First-principles data

hafnium diselenide in No. 166; r2SCAN+rVV10; root-mean-square displacement of hafnium along the c axis at 298 K 0.132 Å; rms displacement of Hf perpendicular to c at 298 K 0.085 Å; root-mean-square displacement of selenium along the c axis at 298 K 0.108 Å; rms displacement of Se perpendicular to c at 298 K 0.092 Å
AgHg2InS4 in No. 121; r2SCAN+rVV10; root-mean-square displacement of silver along the c axis at 298 K 0.194 Å; rms displacement of Ag perpendicular to c at 298 K 0.201 Å; root-mean-square displacement of mercury along the c axis at 298 K 0.205 Å; rms displacement of Hg perpendicular to c at 298 K 0.193 Å; root-mean-square displacement of indium along the c axis at 298 K 0.123 Å; rms displacement of In perpendicular to c at 298 K 0.133 Å